Ga₂Cu₂ScY (#164) was studied in r2SCAN, where its width of the hyperbolic frequency range equals 0.00 eV and its average imaginary part of the interband relative permittivity (800–2500 nm) equals 34.

Within r2SCAN, Sc₂Sb (#129) is found to have an unscreened free-carrier plasma energy ħω_p of 2.92 eV, a lowest principal unscreened plasma frequency of 1.66 eV, a lowest plasmon energy of 15.27 eV, a solar absorptivity of the opaque material of 55 %, a visible light transmission (VLT) through a 10 nm film of 43 % and a width of the hyperbolic frequency range of 0.00 eV.

Ta₂Se (#129) was studied in WC, where its average DOS within approximately ±0.2 eV of the Fermi level equals 0.685 states/eV per atom.

Within r2SCAN+rVV10, BaZrSb2 (R-3m) is found to have an unscreened free-carrier plasma energy ħω_p of 2.27 eV, a lowest principal unscreened plasma frequency of 1.99 eV, a lowest plasmon energy of 10.32 eV, a solar absorptivity of the opaque material of 58 %, a visible light transmission (VLT) through a 10 nm film of 46 % and a width of the hyperbolic frequency range of 0.00 eV.

V₆CuO₁₅ (#1) was studied in HSE06, where its highest V on-site moment magnitude within atom-centered spheres equals 0.67 μ_B.

AlAu₂Mg (#123) was studied in r2SCAN (remark: metallic, and in good metals electrons carry most of the heat), where its electronic thermal conductivity from the Wiedemann–Franz law at 300 K equals 73 W/mK, its B/G ratio equals 3.56, its longitudinal sound velocity v_L equals 3.79 km s⁻¹, its sound velocity v_T (shear mode) equals 1.71 km s⁻¹, its mean sound velocity v_m equals 1.93 km s⁻¹, its Debye temp. equals 225 K and its glass limit of κ_lat equals 0.62 W/mK.

AuSr₂Ge₂ (#12) was studied in r2SCAN, where its Drude plasma energy ħΩ_p equals 2.53 eV, its v_F,rms equals 3.76 ×10⁵ m/s, its ρλ equals 31.9 ×10⁻¹⁶ Ω m², its smallest principal plasma frequency equals 1.49 eV, its max. plasma freq. equals 3.43 eV and its best-axis ρλ equals 20.0 ×10⁻¹⁶ Ω m².

Within r2SCAN+rVV10 with HSE06 band edges, tetragonal GeO₂(100)/Cu₂O(110) is found to have a ΔE_v (film relative to the substrate) of -2.86 eV and a ΔE_c (film relative to the substrate) of -1.06 eV.

Within r2SCAN+U, V₂F₇ (#15) is found to have an average on-site harmonic force constant for vanadium of 458 N/m and an average on-site harmonic force constant for fluorine of 146 N/m.

Ta3B2S (P63/mmc) was studied in r2SCAN, where its unscreened free-carrier plasma energy ħω_p equals 4.35 eV, its lowest principal unscreened plasma frequency equals 3.75 eV, its lowest plasmon energy equals 22.62 eV, its solar absorptivity of the opaque material equals 45 %, its visible light transmission (VLT) through a 10 nm film equals 26 % and its width of the hyperbolic frequency range equals 0.00 eV.

ZrNaCs₂OF₅ (#107) was studied in r2SCAN, where its heat of formation equals -3.4 eV per atom.

ordered MoAs₁.₅P₀.₅ (#8) was studied in r2SCAN, where its molybdenum 4d density of states at the Fermi energy per eV per molybdenum atom equals 0.49, its arsenic 4s density of states at the Fermi energy per eV per arsenic atom equals 0.023, its arsenic 4p density of states at the Fermi energy per eV per arsenic atom equals 0.11 and its phosphorus 3p density of states at the Fermi energy per eV per phosphorus atom equals 0.10.

Tl2RhF8 (C2/m) was studied in r2SCAN, where its L* equals 46, its CIELAB a* (+ red, − green) equals -5, its CIELAB yellow-blue coordinate b* equals 11 and its CIELAB chroma C* equals 12.

Within SevenNet-l3i5 (machine-learned potential), RbCsBr₂Cl₄ (#164) (3 + 3 superlattice) is found to have a heat of formation of -1.1 eV per atom.

CrSO₄·3H₂O (#9) was studied in r2SCAN+U and HSE06, where its stiffness matrix element C44 equals 10.2 GPa, its stiffness matrix element C55 equals 21.3 GPa, its stiffness matrix element C66 equals 18.0 GPa, its stiffness matrix element C15 equals -3.9 GPa, its stiffness matrix element C25 equals -1.4 GPa and its stiffness matrix element C35 equals -13.0 GPa.

Within r2SCAN, MnHfAs (#62) is found to have a mean atomic volume of 16 Å3/atom.